KNiPu2S4 in Cmcm / r2SCAN / quadrupole coupling size (Ni): 20.0 MHz / highest NQR line (Ni): 11.1 MHz